Computed values

Cu1 Ni1 (Fdd2, No. 43); PBEsol; net moment: 0.19 μB/formula unit
Mg3 Ru2 (P4/mbm, No. 127); r2SCAN; net moment: 1.47 μB per formula unit
I1 N1 Zr1 (P21/c, No. 14); r2SCAN+rVV10; magnetic moment: 0.00 μB/formula unit
Pb1 W3 (Cmcm, No. 63); r2SCAN; magnetic moment per formula unit: 0.00 μB
Al2 B2 Fe2 Pd1 (Cmmm, No. 65); r2SCAN; net magnetic moment: 0.00 μB per formula unit
Zr5Hg3 (P4/mmm); r2SCAN (remark: the magnetic order is undecided); net moment: 0.37 μB/formula unit
S25 Ta3 V10 (P-3m1, No. 164); r2SCAN; total spin moment: 12.00 μB per formula unit
CsAuF4 (Immm); r2SCAN+rVV10; total spin moment per formula unit: 0.00 μB
Al2 Ca1 O6 Si1 (C2, No. 5); r2SCAN; magnetic moment: 0.00 μB/formula unit
La4 O4 S3 (Amm2, No. 38); HSE06; total magnetic moment: 0.00 μB/formula unit
Mn4FeCo3Al4 (I4mm); PBEsol (remark: another spin order may be lower); net moment: 6.68 μB/formula unit
Ba1 Cr1 H4 (P4/mmm, No. 123); r2SCAN; net moment per formula unit: 3.50 μB
B1 Cr1 N2 (P-6m2, No. 187); WC (remark: another spin order may be lower); magnetic moment: 1.10 μB per formula unit
Be1 Pt1 (P4/mmm, No. 123); PBE; total magnetic moment: 0.00 μB/formula unit
S3 Se1 V2 (P3m1, No. 156); r2SCAN (remark: another spin order may be lower); net moment: 1.87 μB/formula unit
Al3 Be1 Co1 (Cmcm, No. 63); r2SCAN; magnetic moment per formula unit: 0.00 μB